First-principles data

Compound, Symmetry, System, Theory, Remark, Result
Zr2Pd/diamond (110), -, -, r²SCAN, -, interface energy 2.75 J/m²
Rb5Cl2F3, "C2/m, No. 12", -, r²SCAN+rVV10, -, effective hole mass parallel to b 1.5 m_0; hole effective mass at 5° from the normal to the ab plane 24 m_0
Al3GaP3Sb, "Cm, No. 8", -, HISS, -, computed minimum vertical band gap 1.398 eV; hole effective mass (harmonic mean over directions) 0.324 m_0; Voigt–Reuss–Hill shear modulus 48.59 GPa; isotropic Young's modulus in the Voigt–Reuss–Hill (VRH) scheme 121.9 GPa; polycrystalline Poisson's ratio ν (Hill average) 0.254; Vickers hardness predicted by an empirical model 7.338 GPa
olivine-type MgCaGeO4, -, -, HSE06, -, V/N 12.8 Å^3/atom
PmNa3Cl6, "R3, No. 146", -, r²SCAN+rVV10, -, energy separation ΔE to the next valence band 0.00 eV
SiGe, "Fmmm, No. 69", -1.5% biaxial strain in the (001) plane, GFN1-xTB (tight binding), -, V/N 23.8 Å^3/atom
Zn11RhY, "C2/m, No. 12", -, r²SCAN, "metallic, and in good metals electrons carry most of the heat", K/μ 2.08; vl 4.68 km/s; shear-wave speed cs 2.53 km/s; average sound velocity 2.83 km/s; Debye temperature TD 340 K; minimum lattice thermal conductivity κ_min 0.89 W/mK
ZnCsSbTe3, "Cmcm, No. 63", -, r²SCAN+rVV10, -, avg. Bader vol. (Cs) 38.9 Å3; avg. Bader vol. (Zn) 16.5 Å3; avg. Bader vol. (Sb) 24.3 Å3; avg. Bader vol. (Te) 43.8 Å3